DFT results

Li5Mn6O12 (P1); HSE; highest zone-centre vibrational wavenumber from HSE06, excluding the LO shift 662 1/cm; HSE06 IIR of the most intense line 4598 km/mol per formula unit; volume-normalized sum of all IR mode intensities calculated with HSE06 80.11 km/mol per Å³; fraction of the total IR intensity in the strongest line (HSE06) 26 %; ν (strongest IR line, HSE06) 477 1/cm
PbMnO(BO3) (Pnma); HSE; highest zone-centre vibrational wavenumber from HSE06, excluding the LO shift 1381 1/cm; HSE06 IIR of the most intense line 1789 km/mol per formula unit; volume-normalized sum of all IR mode intensities calculated with HSE06 73.29 km/mol per Å³; fraction of the total IR intensity in the strongest line (HSE06) 27 %; ν (strongest IR line, HSE06) 1180 1/cm